[HISS] Ba₃NF₃ (space group P2₁/m), (010) slab, d_slab = 6.0 Å: surface electron affinity = 1.62 eV
[DFT (PBEsol)] Hg₂Zn₃S₃Se₂ (space group R3m): elastic constant C44 = 19.64 GPa, Poisson's ratio (Hill average) = 0.341, longitudinal speed of sound in a polycrystal = 3.878 km/s, transverse speed of sound in a polycrystal = 1.905 km/s, elastic Debye temperature = 224.7 K